Ba3Mn2O9Ru (space group Cm, monoclinic) | PBE+U (remark: other calculations of this phase find no net moment) | net magnetic moment 2.00 μB per formula unit
Ac2BrIr (space group R-3m, rhombohedral) | r2SCAN meta-GGA | net magnetic moment 0.00 μB/formula unit